First-principles data

[r2SCAN+rVV10] indium tin bromide (InSn2Br5) (I4/mcm) (remark: has imaginary modes; without LO-TO splitting): highest optical phonon frequency at Γ = 174 cm-1
[r2SCAN+rVV10] Bi2Ge3Se6 (R3m) (remark: without LO-TO splitting): highest optical phonon frequency at Γ = 227 cm-1
[SevenNet-l3i5 (machine-learned potential)] La2SnN (R-3m) (remark: without LO-TO splitting): highest optical phonon frequency at Γ = 270 cm-1
[DFT-PBEsol] barium strontium bromide (Ba2SrBr6) (P-62m) (remark: without LO-TO splitting): highest optical phonon frequency at Γ = 144 cm-1
[r2SCAN+U+rVV10] sodium molybdenum bromide (Na2MoBr6) (R-3) (remark: without LO-TO splitting): highest optical phonon frequency at Γ = 231 cm-1
[DFT-r2SCAN] ZnCN2 (R-3m) (remark: without LO-TO splitting): highest optical phonon frequency at Γ = 2071 cm-1
[PET-OMAD-S+D3(BJ) (machine-learned potential)] Hf2TiS5Se (Cm), +4.5% axial strain along [100] at fixed cross-section (remark: without LO-TO splitting): highest optical phonon frequency at Γ = 334 cm-1
[DFT (LDA)] copper lithium iridium hydride (CuLi2IrH6) (P-3m1) (remark: without LO-TO splitting): highest optical phonon frequency at Γ = 2035 cm-1
[PET-OMat-S (machine-learned potential)] TiW3Co8 intermetallic (P3m1) (remark: without LO-TO splitting): highest optical phonon frequency at Γ = 391 cm-1
[PET-MAD-S 1.6 (machine-learned potential)] tungsten zinc oxide (W2ZnO4) (Fd-3m), (111)-plane biaxial strain: -0.75% (remark: without LO-TO splitting): highest optical phonon frequency at Γ = 713 cm-1
[PET-OMat-S+D3(BJ) (machine-learned potential)] zirconium tin platinum sulfide (Zr2Sn2PtS10) (P-3m1) (remark: without LO-TO splitting): highest optical phonon frequency at Γ = 364 cm-1
[r2SCAN+U+rVV10] aluminum vanadium chloride (Al2VCl8) (C2/c) (remark: without LO-TO splitting): highest optical phonon frequency at Γ = 548 cm-1
[WC] rubidium scandium chloride (Rb2ScCl5) (P4/mmm) (remark: without LO-TO splitting): highest optical phonon frequency at Γ = 317 cm-1
[r2SCAN+U] erbium manganese oxide (ErMn2O5) (Pbam) (remark: without LO-TO splitting): highest optical phonon frequency at Γ = 726 cm-1
[PET-OMat-S (machine-learned potential)] SnGe3Si2N8 (R3m) (remark: without LO-TO splitting): highest optical phonon frequency at Γ = 914 cm-1
[PET-OMat-S (machine-learned potential)] sodium lutetium chloride (Na3LuCl6) (R3) (remark: without LO-TO splitting): highest optical phonon frequency at Γ = 262 cm-1